We ran DFT-LDA on monoclinic Zr4Ti4CuAg3 (space group #8) (biaxial ε_∥ = -1.5%, (010) plane) and found that its theoretical band gap is 0.00 eV.